Simulation summary

With AM05, we obtain for TaNbPdNi (P4mm) a density of states within about 0.2 eV of the Fermi level of 0.632 states/eV per atom and a mean Fermi velocity of 3.775 10⁵ m/s. With r²SCAN, we obtain for MnSc2HfS6 (#146) (calculated at 600 K) a lattice thermal conductivity (a) of 1.4 W/(m K), a lattice thermal conductivity (b) of 1.4 W/(m K) and a lattice thermal conductivity (c) of 1.6 W/(m K). Calculations on VF4 (C2/c) with r2SCAN+U+rVV10 shifted to the HSE06 gap yield an onset of direct absorption at 1 per μm of 3.51 eV, a calculated onset above band gap of 0.37 eV, an onset of direct absorption at 10 per μm of 3.61 eV, a direct absorption at 589 nm of 0.00 per μm and an efficiency of an ideal solar cell 0.5 μm thick by direct absorption of 1.8 %. Calculations on Ge4SiSe6 (#9) with r2SCAN+rVV10 yield an energy above hull of 131 meV/atom, a cohesive energy of 3.57 eV/atom and a density of 4.37 g/cm³. With r²SCAN, we obtain for Y2ScRu5B2 (#127) a mean Bader charge (Y) of 1.61 e, a mean Bader charge (Sc) of 1.44 e, a mean Bader charge (Ru) of -0.80 e and a mean Bader charge (B) of -0.34 e. Calculations on Hf2NiP (#11) with r²SCAN yield a shear modulus of 104 GPa, a Young's modulus of 260 GPa, a Poisson ratio of 0.25, a density of 11.5 g/cm³, a hydrostatic bulk modulus of 176 GPa and a universal anisotropy index of 0.20. With GGA-PBEsol, we obtain for AuInSb2 (#99) a volume of 23.4 Å³ per atom. With HSE, we obtain for PdPtSi2 (#99) a density of states within about 0.2 eV of the Fermi level of 0.132 states/eV per atom. Calculations on Sr2PdCu (#11) with r²SCAN yield a states at the Fermi level per eV per atom of its element (Sr 4d) of 0.43, a states at the Fermi level per eV per atom of its element (Pd 4d) of 0.11 and a states at the Fermi level per eV per atom of its element (Cu 3d) of 0.050. Calculations on Rb4GeSiO6 (#8) with r²SCAN yield an electron mass (at 2° from a) of 0.44 m_e, an electron mass (at 2° from the normal to the ab plane) of 0.46 m_e and an electron mass (along b) of 0.47 m_e. With r2SCAN+rVV10, we obtain for Cs4As3 (#63) a mean Bader charge (Cs) of 0.69 e and a mean Bader charge (As) of -0.92 e. Calculations on Te (#152) (under uniaxial strain of -1% in the [0001] direction) with r²SCAN yield a lowest optical phonon at the zone centre (negative if imaginary) of 81.82 cm⁻¹.